DFT results

[r²SCAN] CaInAlF6 in P312: static dielectric constant = 13